BeSiSb2 (Amm2, #38) by DFT (PBEsol) => energy per atom referenced to the I-42d atomic arrangement 51.42 meV per atom